Computed values

| Compound | Symmetry | Functional | Result |
|---|---|---|---|
| monoclinic Pb₃ZrTi₂O₉ | Cm, no. 8 | DFT-r2SCAN | number of electrons in occupied 6s states per Pb atom 1.8; barycentre of the filled part of the Pb 6s band referenced to the valence band edge E_v -5.63 eV; number of electrons in occupied 6p states per Pb atom 0.9; barycentre of the filled part of the Pb 6p band referenced to the valence band edge E_v -3.37 eV; number of electrons in occupied 4d states per Zr atom 1.8; barycentre of the filled part of the Zr 4d band referenced to the valence band edge E_v -3.64 eV |
| SrNi2AsP | I4mm | DFT-r2SCAN | number of electrons in occupied 3d states per Ni atom 8.9; occupied Ni 3d band centre relative to E_F -2.34 eV; number of electrons in occupied 4s states per As atom 1.7; occupied As 4s band centre relative to E_F -11.74 eV; number of electrons in occupied 4p states per As atom 4.1; occupied As 4p band centre relative to E_F -3.85 eV |
| tetragonal ZrPTe | P4/nmm, no. 129 | r2SCAN+rVV10 | number of electrons in occupied 4d states per Zr atom 3.1; occupied Zr 4d band centre relative to E_F -3.56 eV; number of electrons in occupied 3p states per P atom 3.4; occupied P 3p band centre relative to E_F -4.60 eV; number of electrons in occupied 5s states per Te atom 1.8; occupied Te 5s band centre relative to E_F -11.77 eV |
| monoclinic CsRbNiI₄ | P2₁/m, no. 11 | r2SCAN+U+rVV10 | number of electrons in occupied 5p states per Cs atom 6.0; barycentre of the filled part of the Cs 5p band referenced to the valence band edge E_v -7.36 eV; number of electrons in occupied 4p states per Rb atom 6.0; barycentre of the filled part of the Rb 4p band referenced to the valence band edge E_v -9.85 eV; number of electrons in occupied 3d states per Ni atom 8.4; barycentre of the filled part of the Ni 3d band referenced to the valence band edge E_v -3.73 eV |
| SrPdSnGe2 | I4mm | DFT-r2SCAN | number of electrons in occupied 4d states per Pd atom 9.3; occupied Pd 4d band centre relative to E_F -3.69 eV; number of electrons in occupied 5s states per Sn atom 1.5; occupied Sn 5s band centre relative to E_F -7.46 eV; number of electrons in occupied 5p states per Sn atom 2.8; occupied Sn 5p band centre relative to E_F -3.13 eV |
| BaCl2·2H2O | P21/c | DFT-r2SCAN | number of electrons in occupied 5p states per Ba atom 6.0; barycentre of the filled part of the Ba 5p band referenced to the valence band edge E_v -10.09 eV; number of electrons in occupied 2p states per O atom 5.1; barycentre of the filled part of the O 2p band referenced to the valence band edge E_v -3.76 eV; number of electrons in occupied 1s states per H atom 0.4; barycentre of the filled part of the H 1s band referenced to the valence band edge E_v -6.49 eV |
| monoclinic La₂YSb₃ | C2/m, no. 12 | r2SCAN+rVV10 | number of electrons in occupied 5p states per Sb atom 3.8; occupied Sb 5p band centre relative to E_F -1.82 eV |
| C26H36N2O12Zn3 | P-1 | r2SCAN+rVV10 | number of electrons in occupied 2p states per C atom 2.7; barycentre of the filled part of the C 2p band referenced to the valence band edge E_v -4.48 eV; number of electrons in occupied 2p states per O atom 4.8; barycentre of the filled part of the O 2p band referenced to the valence band edge E_v -3.03 eV |
| C16H12Cl2CuN2O6 | P-1 | r2SCAN+rVV10 | number of electrons in occupied 2p states per C atom 2.7; barycentre of the filled part of the C 2p band referenced to the valence band edge E_v -5.41 eV; number of electrons in occupied 2p states per O atom 4.8; barycentre of the filled part of the O 2p band referenced to the valence band edge E_v -4.38 eV; number of electrons in occupied 3p states per Cl atom 3.2; barycentre of the filled part of the Cl 3p band referenced to the valence band edge E_v -4.70 eV |
| hexagonal Sc₃Rh₂PdSn₃ | P-62m, no. 189 | DFT-r2SCAN | number of electrons in occupied 3d states per Sc atom 1.8; occupied Sc 3d band centre relative to E_F -2.13 eV; number of electrons in occupied 4d states per Rh atom 8.5; occupied Rh 4d band centre relative to E_F -2.41 eV; number of electrons in occupied 4d states per Pd atom 9.3; occupied Pd 4d band centre relative to E_F -4.03 eV |
| CaRhGa | P4/nmm | DFT-r2SCAN | number of electrons in occupied 4d states per Rh atom 8.5; occupied Rh 4d band centre relative to E_F -2.53 eV; number of electrons in occupied 4s states per Ga atom 1.4; occupied Ga 4s band centre relative to E_F -6.52 eV; number of electrons in occupied 4p states per Ga atom 2.5; occupied Ga 4p band centre relative to E_F -2.45 eV |
| tetragonal CaNi₄Si₆ | I-42m, no. 121 | DFT-r2SCAN | number of electrons in occupied 3d states per Ni atom 8.9; occupied Ni 3d band centre relative to E_F -3.26 eV; number of electrons in occupied 3p states per Si atom 2.9; occupied Si 3p band centre relative to E_F -4.40 eV |
| orthorhombic YbPdIn₄ | Cmcm, no. 63 | DFT-r2SCAN | number of electrons in occupied 5d states per Yb atom 1.8; occupied Yb 5d band centre relative to E_F -3.17 eV; number of electrons in occupied 4f states per Yb atom 13.8; occupied Yb 4f band centre relative to E_F -0.33 eV; number of electrons in occupied 4d states per Pd atom 9.3; occupied Pd 4d band centre relative to E_F -3.49 eV |
| triclinic Cs₆NiSi₂S₈ | P-1, no. 2 | r2SCAN+rVV10 | number of electrons in occupied 5p states per Cs atom 6.0; barycentre of the filled part of the Cs 5p band referenced to the valence band edge E_v -8.59 eV; number of electrons in occupied 3d states per Ni atom 8.7; barycentre of the filled part of the Ni 3d band referenced to the valence band edge E_v -0.95 eV; number of electrons in occupied 3p states per Si atom 2.2; number of electrons in occupied 3p states per S atom 5.0 |
| ZnMn3O(PO4)3 | P21/m | r2SCAN+U | number of electrons in occupied 2p states per O atom 5.1; barycentre of the filled part of the O 2p band referenced to the valence band edge E_v -4.07 eV |
| orthorhombic Y₃Ni₂Ge₂ | Immm, no. 71 | DFT-r2SCAN | number of electrons in occupied 4p states per Ge atom 3.3; occupied Ge 4p band centre relative to E_F -2.43 eV |
| rhombohedral PrSb₅O₁₂ | R-3m, no. 166 | DFT-r2SCAN | number of electrons in occupied 2p states per O atom 5.0; barycentre of the filled part of the O 2p band referenced to the valence band edge E_v -2.34 eV |
| orthorhombic Ti₆Co₂Pt | Immm, no. 71 | DFT-r2SCAN | number of electrons in occupied 3d states per Ti atom 2.9; occupied Ti 3d band centre relative to E_F -1.72 eV; number of electrons in occupied 3d states per Co atom 7.9; occupied Co 3d band centre relative to E_F -2.32 eV; number of electrons in occupied 5d states per Pt atom 8.8; occupied Pt 5d band centre relative to E_F -4.48 eV |
| monoclinic TlIn₅I₆ | C2/m, no. 12 | r2SCAN+rVV10 | number of electrons in occupied 6s states per Tl atom 2.0; barycentre of the filled part of the Tl 6s band referenced to the valence band edge E_v -5.14 eV; number of electrons in occupied 6p states per Tl atom 1.0; number of electrons in occupied 5s states per In atom 1.9; barycentre of the filled part of the In 5s band referenced to the valence band edge E_v -3.41 eV; number of electrons in occupied 5p states per In atom 1.0 |
| C16H24Mn3N22O10 | P-1 | r2SCAN+rVV10 | number of electrons in occupied 2p states per N atom 3.1; barycentre of the filled part of the N 2p band referenced to the valence band edge E_v -5.65 eV; number of electrons in occupied 1s states per H atom 0.5; barycentre of the filled part of the H 1s band referenced to the valence band edge E_v -7.86 eV |
| MoCoGe | Pnma | DFT-r2SCAN | number of electrons in occupied 4d states per Mo atom 5.4; occupied Mo 4d band centre relative to E_F -2.76 eV; number of electrons in occupied 3d states per Co atom 7.9; occupied Co 3d band centre relative to E_F -2.09 eV; number of electrons in occupied 4s states per Ge atom 1.3; occupied Ge 4s band centre relative to E_F -10.16 eV |
| triclinic C₈H₇CuIN₃ | P-1, no. 2 | r2SCAN+rVV10 | number of electrons in occupied 1s states per H atom 0.6; barycentre of the filled part of the H 1s band referenced to the valence band edge E_v -7.61 eV; number of electrons in occupied 5p states per I atom 5.6; barycentre of the filled part of the I 5p band referenced to the valence band edge E_v -2.30 eV |
| rhombohedral BeTe (beryllium telluride) | R-3m, no. 166 | r2SCAN+rVV10 | number of electrons in occupied 5s states per Te atom 1.5; barycentre of the filled part of the Te 5s band referenced to the valence band edge E_v -11.05 eV; number of electrons in occupied 5p states per Te atom 4.1; barycentre of the filled part of the Te 5p band referenced to the valence band edge E_v -2.86 eV |
| CdCl2-type cobalt chloride | R-3m, no. 166 | r2SCAN+U+rVV10 | number of electrons in occupied 3d states per Co atom 7.2; barycentre of the filled part of the Co 3d band referenced to the valence band edge E_v -2.87 eV; number of electrons in occupied 3p states per Cl atom 5.6; barycentre of the filled part of the Cl 3p band referenced to the valence band edge E_v -2.21 eV |